DFT results

Q: What does r²SCAN+U+rVV10 give for Cr₃O₈ (C2/m)?
A: The unit-cell volume (22 atoms) is 273.0 Å³.

Task: estimate the HSE06 hybrid DFT result for MgHg2Zn2S5 (Imm2).
Answer: unit-cell volume (20 atoms) 455.7 Å³ and volume per atom 22.78 Å³

Task: estimate the r2SCAN meta-GGA result for CsTlSe (C2/m).
Answer: unit-cell volume (12 atoms) 504.2 Å³ and volume per atom 42.01 Å³

Q: What does revPBE give for filled skutterudite Fe₄LaSb₁₂?
A: The unit-cell volume is 789.1 Å³ and the number of atoms in the cell is 34.

Q: What does DFT (PBE) give for Rb₂SiF₆ (Fm-3m)?
A: The unit-cell volume (Z = 4) is 624.5 Å³ and the volume per atom is 17.35 Å³.

Task: estimate the DFT (PBEsol) result for Cu₂PdLa₄Si₃HCl (R3m).
Answer: unit-cell volume (hexagonal axes) 727.2 Å³ and number of formula units Z 3

Q: What does DFT (PBEsol) give for Sn₂GeC (P3m1)?
A: The unit-cell volume (8 atoms) is 173.3 Å³ and the volume per atom is 21.67 Å³.

Q: What does SevenNet-l3i5 (machine-learned potential) give for SnSi₃O₈ (Immm)?
A: The unit-cell volume is 436.8 Å³ and the number of formula units Z is 4.

Task: estimate the r2SCAN meta-GGA result for inverse perovskite PbBa₃O.
Answer: unit-cell volume (Z = 1) 165.4 Å³

Task: estimate the r²SCAN+rVV10 result for trigonal Mg₃As₂.
Answer: unit-cell volume (5 atoms) 105.1 Å³

Task: estimate the WC result for Pb₃ZnSi₂ (Pn-3m).
Answer: unit-cell volume 313.3 Å³ and number of formula units Z 2

Q: What does r2SCAN meta-GGA give for Cd3SiO5 (R3m)?
A: The unit-cell volume (hexagonal axes) is 1052 Å³ and the number of formula units Z is 9.

Task: estimate the DFT (PBEsol) result for MnSc2O (R3m).
Answer: unit-cell volume (hexagonal axes, 12 atoms) 170.3 Å³

Task: estimate the MACE-MPA-0 (machine-learned potential) result for BaSrHf2O6 (Fm-3m).
Answer: unit-cell volume 581.5 Å³, number of formula units Z 4 and volume per atom 14.54 Å³

Q: What does EAM (force field) give for AlCuMg₂ (P6₃/mmc)?
A: The unit-cell volume (Z = 2) is 153.9 Å³.

Task: estimate the r²SCAN+rVV10 result for Si₄BiAs₃ (P-3m1).
Answer: unit-cell volume 395.8 Å³ and number of atoms in the cell 16